formula	space group	system	theory	remark	result	measured
Mn2NiSi	I-4m2	-	r²SCAN	-	mean Bader basin volume (Mn) 10.8 Å³; mean Bader basin volume (Ni) 12.1 Å³; mean Bader basin volume (Si) 14.4 Å³	-
Yb2Pd2In	P4/mbm	-	r²SCAN	-	elastic constant (C11) 113 GPa; elastic constant (C12) 62.1 GPa; elastic constant (C13) 62.9 GPa; elastic constant (C33) 93.0 GPa; elastic constant (C44) 42.3 GPa; elastic constant (C66) 33.8 GPa	-
HfZr<sub>2</sub>FeRh<sub>2</sub>Al<sub>3</sub>	Amm2, no. 38	-	r²SCAN	-	volume 17 Å³/atom	-
EuMg<sub>3</sub>SiN<sub>4</sub>	I4<sub>1</sub>/a, no. 88	-	r²SCAN shifted to the HSE06 gap	-	refractive index at 589 nm (across c) 2.36; refractive index at 589 nm (along c) 2.65	-
NbMn<sub>2</sub>Pt<sub>3</sub>	P4/mmm, no. 123	-	r²SCAN	-	states at the Fermi level per eV per atom of its element (Nb 4d) 0.63; states at the Fermi level per eV per atom of its element (Mn 3d) 0.082; states at the Fermi level per eV per atom of its element (Pt 5d) 0.14	-
Nb<sub>3</sub>TeBr<sub>7</sub>	P3m1, no. 156	-	SevenNet-l3i5+D3(BJ) (machine-learned potential)	without LO-TO splitting	top optical phonon 278 cm-1	-
Sr3Pt7Sn2	R-3m	-	r²SCAN	-	interband ε2 (3 eV) 9.7; interband ε2 (5 eV) 5.7	-
zinc silicon arsenide	R3m, no. 160	(11-20)-plane biaxial strain: -2%	GGA-PBEsol	without LO-TO splitting	top optical phonon 432 cm-1	-
ScP<sub>2</sub>S<sub>6</sub>	R3, no. 146	600 K	r²SCAN+rVV10	-	median speed (heat carriers along the best direction) 1.9 km/s; median lifetime (heat carriers along the best direction) 5.5 ps	-
nickel disilicide	Pnnm, no. 58	-	r²SCAN	-	density 4.724 g/cm³; mean distance to the nearest neighbour 2.306 Å; lattice constant a 5.535 Å; lattice constant b 5.603 Å; lattice constant c 2.603 Å; mean distance from the Ni site to its 8 nearest neighbours 2.391 Å	NiSi2 (cubic, Fm-3m): density 4.83 g/cm³ (298 K)
K<sub>2</sub>CdGeTe<sub>4</sub>	I-42m, no. 121	-	r²SCAN+rVV10	-	nearest neighbours (Ge–Te) 2.62 Å; nearest neighbours (Cd–Te) 2.86 Å; nearest neighbours (K–Te) 3.55 Å	-
Cu<sub>3</sub>Sn	P6<sub>3</sub>/mmc, no. 194	niobium dissolved at low concentration	r²SCAN	it replaces Cu	heat of solution at saturation 1.18 eV; change of volume 9.3 Å³ per solute atom	-
GdRh<sub>3</sub>Si<sub>2</sub>	P6/mmm, no. 191	-	r²SCAN	-	states at the Fermi level per eV per atom of its element (Gd 5d) 0.29; states at the Fermi level per eV per atom of its element (Gd 4f) 0.018; states at the Fermi level per eV per atom of its element (Rh 4d) 0.19; states at the Fermi level per eV per atom of its element (Si 3p) 0.19	-
Pt<sub>5</sub>Au	P4/mmm, no. 123	gallium replacing platinum (Ga<sub>Pt</sub>) (site 3 of 3), 1-in-20 replacement	MS0	-	density of states within about 0.4 eV of the Fermi level 1.141 states/eV per atom	-
Zn<sub>2</sub>NiTeO<sub>6</sub>	C2/c, no. 15	-	r²SCAN+U shifted to the HSE06 gap	-	refractive index at 589 nm (at 39° from a) 2.05; refractive index at 589 nm (at 18° from c) 2.08; refractive index at 589 nm (along b) 2.09	-
Cu<sub>17</sub>Mg<sub>7</sub>O<sub>24</sub>	Pmm2, no. 25	-	HSE	-	calculated band gap 2.8 eV	-
calciotantite (CaTa<sub>4</sub>O<sub>11</sub>)	-	300 K	r²SCAN	-	lattice thermal conductivity 2.5 W/(m K); isotopically pure lattice thermal conductivity 2.5 W/(m K); lattice thermal conductivity in 100 nm grains 2.0 W/(m K); lattice thermal diffusivity 1.0 mm²/s; isochoric heat capacity 2.42 MJ/(m³ K); heat capacity weighted anharmonic linewidth percent of frequency 3.3	-
Mg<sub>2</sub>Sn<sub>3</sub>O<sub>8</sub>	P6<sub>3</sub>mc, no. 186	300 K	r²SCAN	-	cubic forces at classical thermal displacements percent of harmonic 15; four phonon percent of heat carrying phonons scattering 3; tunnelling percent of conductivity 3	-
GaBiS3	P21/m	-	r²SCAN	-	mean electron mass 0.83 m_e	-
YRh<sub>2</sub>Si<sub>2</sub>	I4/mmm, no. 139	-	r²SCAN with the RPA's correction	-	mean energy of a set of vacancies with the RPA's correction 2.26 eV	-
V<sub>6</sub>Ga<sub>2</sub>C	Immm, no. 71	-	HSE	-	volume 13 Å³/atom	-
Cu<sub>3</sub>ZnGa	Cmcm, no. 63	-	r²SCAN	-	states at the Fermi level per eV per atom of its element (Cu 3d) 0.097; states at the Fermi level per eV per atom of its element (Zn 3d) 0.011; states at the Fermi level per eV per atom of its element (Ga 4s) 0.077; states at the Fermi level per eV per atom of its element (Ga 4p) 0.49	-
PNi<sub>2</sub>GaO<sub>6</sub>	R3, no. 146	-	r²SCAN	-	bulk modulus 210 GPa	-
HfCoP	Pnma	electrons	HSE06 + spin-orbit coupling	-	highest power factor over relaxation time (300 K) 3.5 ×10¹⁰ W/(m K² s); highest power factor over relaxation time (600 K) 11 ×10¹⁰ W/(m K² s); highest power factor over relaxation time (900 K) 19 ×10¹⁰ W/(m K² s)	-
Cs<sub>3</sub>HS<sub>2</sub>O<sub>8</sub>	C2/m, no. 12	-	r²SCAN shifted to the HSE06 gap	-	refractive index at 589 nm (at 32° from c) 1.57; refractive index at 589 nm (along b) 1.59; refractive index at 589 nm (at 11° from a) 1.61	-
TbAgSe<sub>2</sub>	I4<sub>1</sub>md, no. 109	-	r²SCAN	-	mean electronic permittivity 7.99	-
ZnTi(BO<sub>3</sub>)<sub>2</sub>	P2<sub>1</sub>/c, no. 14	600 K	r²SCAN	-	median free path (heat carriers) 2.8 nm; median speed (heat carriers) 3.3 km/s; median lifetime (heat carriers) 0.92 ps	-
Sc2Pt4AlGe	Amm2	-	r²SCAN	-	states at the Fermi level per eV per atom of its element (Sc 3d) 0.36; states at the Fermi level per eV per atom of its element (Pt 5d) 0.13; states at the Fermi level per eV per atom of its element (Al 3p) 0.33; states at the Fermi level per eV per atom of its element (Ge 4s) 0.030; states at the Fermi level per eV per atom of its element (Ge 4p) 0.24	-
cubic AlSb(110)/tetragonal CdZnTe<sub>2</sub>(112) [zincblende (110)] stack	-	-	r²SCAN+rVV10 with HSE06 band edges	not checked against measurements	valence offset (film less substrate) 0.30 eV; conduction offset (film less substrate) 0.32 eV	-
Zr<sub>2</sub>CoPt<sub>9</sub>	P4/mmm, no. 123	-	r²SCAN	-	log moment slope with log volume 0.43; hydrostatic bulk modulus 238 GPa	-
SrPd<sub>4</sub>Sn<sub>4</sub>	I4/m, no. 87	-	r²SCAN	-	resistivity times mean free path along worst axis 72.8 ×10⁻¹⁶ Ω m²	-
AlSb0.5625P0.4375/In0.75Ga0.25As0.3125P0.6875 interface (substrate: AlSb0.5625P0.4375(001))	-	-	HSE06 + spin-orbit coupling	-	hole barrier from the first layer into the second 0.219 eV; calculated first layer's gap 1.398 eV; calculated second layer's gap 1.137 eV	-